Computed values

DFT (r2SCAN) run on orthorhombic Gd2RuB6 (space group Pbam, orthorhombic) finished: incompressibility = 199 GPa